Calculated properties

Formula  Space group  Method  Result
PbSrNb2O6  P4/mmm  PET-OMAD-S (machine-learned potential)  volume of the unit cell (Z = 1) 131.1 Å³
HgCdSi2As4  Pc, monoclinic  r²SCAN  volume of the unit cell 384.8 Å³; number of formula units Z 2
SnMg3O4  R-3m, rhombohedral  r²SCAN  volume of the unit cell (hexagonal axes) 258.0 Å³; number of formula units Z 3
PdRhAg  P2/m  HSE06  volume of the unit cell (Z = 2) 91.66 Å³
Mg4SnZnO6  P-3m1  AM05  volume of the unit cell 126.8 Å³; number of formula units Z 1
RbKCd2As2  P4mm, tetragonal  PBEsol  volume of the unit cell (6 atoms) 167.1 Å³
C28F14O6  P2_1/c, monoclinic  rVV10  volume of the unit cell (96 atoms) 1133 Å³; volume per atom 11.81 Å³
RbMgInCl6  P312  PET-OMAD-S (machine-learned potential)  volume of the unit cell (Z = 1) 268.1 Å³